Computed values

## LaPt2As2 in P4/nmm
r2SCAN results
energy above hull: 70 meV/atom
cohesive energy: 5.23 eV/atom
states at Fermi level: 0.26 per eV per atom
unenhanced Sommerfeld coefficient: 3.10 mJ/(mol K²)
density: 11.38 g/cm³
formation energy with spin-orbit coupling: -1.006 eV/atom

## HfZr2Sb3 in Cmcm
r2SCAN results
energy above hull: 0.0 meV/atom
cohesive energy: 4.99 eV/atom
states at Fermi level: 0.63 per eV per atom
unenhanced Sommerfeld coefficient: 8.94 mJ/(mol K²)
density: 8.56 g/cm³
formation energy with spin-orbit coupling: -0.760 eV/atom

## Eu2ZnGa in Fm-3m
r2SCAN results
energy above hull: 3 meV/atom
cohesive energy: 2.59 eV/atom
states at Fermi level: 0.73 per eV per atom
unenhanced Sommerfeld coefficient: 6.88 mJ/(mol K²)
density: 7.04 g/cm³

## Sr2PdSi in Amm2
r2SCAN results
energy above hull: 37 meV/atom
cohesive energy: 3.69 eV/atom
states at Fermi level: 0.53 per eV per atom
unenhanced Sommerfeld coefficient: 4.96 mJ/(mol K²)
density: 4.50 g/cm³